DFT results

At the DFT (PBEsol) level, Cr₃Au (Cmmm, orthorhombic) (remark: not the ground state; doubtful) shows a volume of the conventional unit cell of 102.7 Å³ and a number of atoms in the cell of 8.
According to CHGNet 0.3.0 (machine-learned potential), Nb₂TiVO₈ (Cm, monoclinic) has a volume of the unit cell of 322.7 Å³, a number of atoms in the cell of 24 and a volume per atom of 13.44 Å³.
According to HISS, NiTi (P2₁/m, monoclinic) has a unit-cell volume (4 atoms) of 53.11 Å³ and a volume per atom of 13.28 Å³.
At the PBE0 level, YbZrF6 (Fm-3m) shows a unit cell volume (32 atoms) of 654.7 Å³.
According to MACE-MPA-0 (machine-learned potential), Zn₅HgTe₆ (P3m1, trigonal) has a unit cell volume of 371.8 Å³ and a number of formula units Z of 1.
At the r2SCAN meta-GGA level, MnAuGa (P-6m2) shows a unit-cell volume (3 atoms) of 49.56 Å³.
At the r²SCAN+rVV10 level, C₄H₁₄N₁₆O₂ (P-1, triclinic) shows a cell volume V of 307.8 Å³, a number of atoms in the cell of 36 and a volume per atom of 8.550 Å³.
According to DFT (PBEsol), Sc₃InS₆ (R3, rhombohedral) has a unit cell volume (hexagonal axes) of 628.5 Å³ and a number of formula units Z of 3.